Crystal	Space group	Method	Result
Ba$_2$Ni$_2$ClF$_7$	P2$_1$/m	r2SCAN+U	barium 5p occupation number per atom 6.0; barycentre of the filled part of the Ba 5p band referenced to the valence band edge E$_v$ -9.65 eV; nickel 3d occupation number per atom 8.2; barycentre of the filled part of the Ni 3d band referenced to the valence band edge E$_v$ -1.73 eV; chlorine 3p occupation number per atom 5.7; barycentre of the filled part of the Cl 3p band referenced to the valence band edge E$_v$ -1.37 eV
Ni$_3$Pt	C2/m	HSE06	theoretical E$_{gap}$ 0.00 eV
HfMoSi$_2$C$_4$	P3m1	HSE06	frequency of the lowest Γ-point optical mode (negative values denote imaginary frequencies) 40.42 1/cm
ThCr2Si2-type BaRu$_2$As$_2$	I4/mmm	r2SCAN	Drude plasma frequency 3.0 eV; RMS Fermi speed 0.47 ×10⁶ m/s; density of states at the Fermi level for both spins 0.34 per eV per atom; Eliashberg coupling constant λ 0.22; transport EPC parameter 0.23; energy below which phonons contribute 50% of the transport coupling constant λ$_{tr}$ 11 meV